DFT results

Q: What does HSE give for a N atom occupying an O lattice site adjacent to a C atom occupying an O lattice site in m-hafnium oxide (remark: a level of C_O–N_O may be missing)?
A: The metastable transition level ε(+4/+3) measured from the VBM is 1.02 eV, the metastable transition level ε(+4/+3) measured down from the CBM is 4.66 eV, the metastable transition level ε(+1/0) measured from the VBM is 3.75 eV, the metastable transition level ε(+1/0) measured down from the CBM is 1.94 eV, the metastable transition level ε(0/-1) measured from the VBM is 3.64 eV and the metastable transition level ε(0/-1) measured down from the CBM is 2.05 eV.